DFT results

- CoSi (space group F-43m): PBE unit cell volume (8 atoms) 131.2 Å³, volume per atom 16.40 Å³
- triclinic Ni2NbO5 (space group P-1): HSE06 cell volume (16 atoms) 168.3 Å³